Calculated properties

[PBEsol+DMFT] cubic Mo₂PtNiSi₂ [F4̄3m]: electronic specific heat coefficient = 28.608 mJ/(mol K²)